First-principles data

[DFT (r2SCAN)] Sr2Rh2Sn [C2/c]: field gradient Vzz (Sn) = -9.37 ×10²¹ V/m², field gradient's asymmetry (Sn) = 0.15
[DFT (r2SCAN)] Fe2CuSe4 [Fd-3m]: field gradient Vzz (Se) = 2.93 ×10²¹ V/m², field gradient's asymmetry (Se) = 0.80
[DFT (r2SCAN)] Li5Rb2B7O14 [Ama2]: field gradient Vzz (Rb) = 3.30 ×10²¹ V/m², field gradient's asymmetry (Rb) = 0.21, quadrupole coupling size (Rb) = 10.6 MHz, highest NQR line (Rb) = 5.36 MHz
[DFT (r2SCAN)] InPd12Y3 [P4/mmm]: field gradient Vzz (In) = -1.52 ×10²¹ V/m², field gradient's asymmetry (In) = 0.00, quadrupole coupling size (In) = 28.3 MHz, highest NQR line (In) = 4.72 MHz
[r2SCAN+rVV10] C7H14ClN10O6Sm [P-1]: field gradient Vzz (Cl) = -3.53 ×10²¹ V/m², field gradient's asymmetry (Cl) = 0.96, quadrupole coupling size (Cl) = 6.98 MHz, highest NQR line (Cl) = 3.99 MHz
[r2SCAN+rVV10] Li2CsSbS4 [I-42m]: field gradient Vzz (Cs) = -0.64 ×10²¹ V/m², field gradient's asymmetry (Cs) = 0.00, quadrupole coupling size (Cs) = 0.053 MHz, highest NQR line (Cs) = 0.011 MHz, field gradient Vzz (Li) = 0.145 ×10²¹ V/m², field gradient's asymmetry (Li) = 0.00
[DFT (r2SCAN)] Ba2Pd6BiAs [R-3m]: field gradient Vzz (Ba) = -1.55 ×10²¹ V/m², field gradient's asymmetry (Ba) = 0.00, quadrupole coupling size (Ba) = 8.82 MHz, highest NQR line (Ba) = 4.41 MHz, field gradient Vzz (Bi) = -20.2 ×10²¹ V/m², field gradient's asymmetry (Bi) = 0.00
[DFT (r2SCAN)] Ca2Ag3AuAl4 [P-4m2]: field gradient Vzz (Ca) = 0.75 ×10²¹ V/m², field gradient's asymmetry (Ca) = 0.03, quadrupole coupling size (Ca) = 0.742 MHz, highest NQR line (Ca) = 0.159 MHz
[DFT (r2SCAN)] MgCr2B6 [Immm]: field gradient Vzz (Mg) = 1.19 ×10²¹ V/m², field gradient's asymmetry (Mg) = 0.18, quadrupole coupling size (Mg) = 5.72 MHz, highest NQR line (Mg) = 1.70 MHz, field gradient Vzz (Cr) = 3.46 ×10²¹ V/m², field gradient's asymmetry (Cr) = 0.28
[DFT (r2SCAN)] Pt6LaGe3Si [P-6m2]: field gradient Vzz (La) = -6.15 ×10²¹ V/m², field gradient's asymmetry (La) = 0.00, quadrupole coupling size (La) = 30.6 MHz, highest NQR line (La) = 6.56 MHz, field gradient Vzz (Ge) = -6.07 ×10²¹ V/m², field gradient's asymmetry (Ge) = 0.76
[DFT (r2SCAN)] Ga2Ta5Ge [I4/mcm]: field gradient Vzz (Ga) = 4.39 ×10²¹ V/m², field gradient's asymmetry (Ga) = 0.97, quadrupole coupling size (Ga) = 18.1 MHz, highest NQR line (Ga) = 10.4 MHz, field gradient Vzz (Ge) = 3.93 ×10²¹ V/m², field gradient's asymmetry (Ge) = 0.00
[DFT (r2SCAN)] VMo2Al [Ama2]: field gradient Vzz (V) = 2.43 ×10²¹ V/m², field gradient's asymmetry (V) = 0.27, quadrupole coupling size (V) = 3.05 MHz, highest NQR line (V) = 0.650 MHz, field gradient Vzz (Al) = -0.25 ×10²¹ V/m², field gradient's asymmetry (Al) = 0.86